DFT results

## orthorhombic SrBi2Ta2O9(110)/hexagonal Al5C3N(0001) interface
r²SCAN+rVV10 results
work of separation: 0.999 J/m²
shortest distance across: 1.77 Å
interface dipole: -0.0605 eV

## Sr2Ag3Sn4Ge (P-4m2), Sn-119 Moessbauer spectrometry
r²SCAN results
mean isomer shift against CaSnO3 or SnO2: 2.09 mm/s

## TlMnZrS3 (Cmcm)
r²SCAN results
volume: 22.4 Å³/atom

## SrLaPt2Ge4 (Amm2)
r²SCAN results
field gradient Vzz (Sr): 2.05 ×10²¹ V/m²
field gradient's asymmetry (Sr): 0.21
quadrupole coupling size (Sr): 15.2 MHz
highest NQR line (Sr): 2.52 MHz
field gradient Vzz (La): 3.85 ×10²¹ V/m²
field gradient's asymmetry (La): 0.60

## (110) VNiP surface (Pnma), outermost layer P, subsurface Ni
r²SCAN results
work function: 4.57 eV

## Fm-3m NbN(100) on F-43m NbRuSb(100)
r²SCAN+rVV10 results
remark: this method failed a lab check: work of separation
work of separation: 2.30 J/m²

## (AsH3)(H2S)7(As4S4)4 (P1)
r²SCAN+rVV10 results
hole mass in the heaviest direction: 6.15 mₑ
holes' distance to the next band at their edge: 0.33 eV
holes' least distance to the next band, among the states near their edge: 0.01 eV
distance from the holes' edge to the other spin's: 0.00 eV

## C12H8Cl2N2 (P21/c)
r²SCAN+rVV10 results
field gradient Vzz (N): -10.7 ×10²¹ V/m²
field gradient's asymmetry (N): 0.34
quadrupole coupling size (N): 5.27 MHz
highest NQR line (N): 4.40 MHz
field gradient Vzz (Cl): 34.6 ×10²¹ V/m²
field gradient's asymmetry (Cl): 0.11

## Mn2Fe3 (C2/c)
r²SCAN results
states at the Fermi level per eV per atom of its element (Mn 3d): 0.32
states at the Fermi level per eV per atom of its element (Fe 3d): 0.54

## PdSb2 (Pnnm)
r²SCAN results
states at the Fermi level: 0.42 per eV per atom

## HfPd2Se6 (C2/m), +1% biaxial strain in the (010) plane
r²SCAN+rVV10 results
energy relative to the unstrained cell: 0.978 meV/atom
mean in-plane stress, positive in tension: 0.679 GPa

## orthorhombic ScGe2(010) on a cubic Cu3TaS4(100) substrate
r²SCAN+rVV10 with HSE06 band edges results
remark: this method failed a lab check: a barrier's change between two metals on one substrate
electron barrier: 0.44 eV
hole barrier: 2.40 eV